When CsCl-type MgPd (Pm-3m, cubic) is calculated with r²SCAN, the unit-cell volume is 31.47 Å³ and the number of formula units Z is 1.
We ran GGA-PBEsol on In2Al5As4P3 (R3m, rhombohedral) and found that its cell volume (hexagonal axes, Z = 3) is 973.1 Å³.
When intermetallic Ta4Co7Cu (C2/m, monoclinic) is calculated with AM05, the conventional cell volume is 294.7 Å³ and the number of atoms in the cell is 24.
When zinc tin nitride (ZnSnN2) (Pmc2_1, orthorhombic) is calculated with GGA-PBEsol, the unit cell volume is 106.5 Å³ and the number of atoms in the cell is 8.
We ran r²SCAN on HfNiTi2Si4 (hafnium nickel titanium silicide) (Pm, monoclinic) and found that its conventional cell volume is 121.6 Å³, its number of atoms in the cell is 8 and its volume per atom is 15.20 Å³.
When intermetallic SrAu2Sn2 (P4/nmm, tetragonal) is calculated with r²SCAN, the volume of the unit cell is 251.4 Å³, the number of atoms in the cell is 10 and the volume per atom is 25.14 Å³.
When InIBr2 (C2/m) is calculated with r²SCAN+rVV10, the unit cell volume is 541.9 Å³ and the number of formula units Z is 4.
We ran r²SCAN on barium ditelluride (BaTe2) (I4/mcm, tetragonal) and found that its volume of the conventional unit cell (Z = 4) is 474.5 Å³.
We ran r²SCAN on In3NSb2 (I-4m2, tetragonal) and found that its cell volume is 327.6 Å³, its number of atoms in the cell is 12 and its volume per atom is 27.30 Å³.
When HfZrNb2O8 (hafnium zirconium niobium oxide) (I-42m, tetragonal) is calculated with RPBE, the volume of the conventional unit cell is 273.7 Å³, the number of atoms in the cell is 24 and the volume per atom is 11.40 Å³.
When Ca4La2As3O2 (I4/mmm, tetragonal) is calculated with SevenNet-0 (machine-learned potential), the unit-cell volume is 518.8 Å³, the number of formula units Z is 2 and the volume per atom is 23.58 Å³.
When Ga3AlAsBi3 (Pmm2, orthorhombic) is calculated with MACE-MPA-0 (machine-learned potential), the cell volume is 243.0 Å³, the number of formula units Z is 1 and the volume per atom is 30.37 Å³.
When SrZrPb2O7 (strontium zirconium lead oxide) (C2, monoclinic) is calculated with SevenNet-l3i5 (machine-learned potential), the unit cell volume is 322.8 Å³, the number of atoms in the cell is 22 and the volume per atom is 14.67 Å³.
When rhombohedral tungsten disulfide is calculated with r²SCAN+D3(BJ), the cell volume (hexagonal axes) is 161.6 Å³ and the number of formula units Z is 3.
We ran GGA-PBEsol on Cs4AsP5 (Cm, monoclinic) and found that its cell volume V is 708.8 Å³ and its number of formula units Z is 2.
When CoPtO2 (R-3m) is calculated with GGA-PBEsol, the cell volume (hexagonal axes) is 129.0 Å³ and the number of atoms in the cell is 12.
When CsCl-type ScCu is calculated with MS2, the unit cell volume (2 atoms) is 33.76 Å³.
When Rb2LuGaCl6 (rubidium lutetium gallium chloride) (R-3, rhombohedral) is calculated with HSE, the volume of the unit cell (hexagonal axes, 30 atoms) is 973.4 Å³.
We ran r²SCAN on intermetallic YThCo10 (P6/mmm, hexagonal) and found that its unit-cell volume (Z = 1) is 167.5 Å³.
When TaNbC2 (P4/mmm) is calculated with r²SCAN, the unit cell volume (4 atoms) is 45.18 Å³.
We ran r²SCAN on D019 MoIr3 and found that its unit cell volume is 115.0 Å³ and its number of formula units Z is 2.
We ran r²SCANh on Hf3TiO8 (hafnium titanium oxide) (P2, monoclinic) and found that its cell volume is 139.7 Å³ and its number of formula units Z is 1.
When intermetallic MoPt3 (I4/mmm, tetragonal) is calculated with HSE, the volume of the unit cell is 119.7 Å³ and the number of formula units Z is 2.
We ran r²SCAN+SOC on CdHgSTe (P4/mmm, tetragonal) and found that its unit cell volume is 98.16 Å³ and its number of formula units Z is 1.